Computed values

- MoNiRu (space group P2₁/m): r2SCAN meta-GGA smallest nickel–nickel separation d_min 2.53 angstrom, shortest Mo–Ru distance 2.58 angstrom